At the r2SCAN+U level, rhombohedral iron rhodium oxide FeRh3O6 in #146 shows a frequency of the lowest Γ-point optical mode of 185 cm⁻¹.

According to r2SCAN meta-GGA, trigonal barium iridium oxide Ba3Ir2O9 in #164 has a frequency of the lowest Γ-point optical mode of 82 cm⁻¹.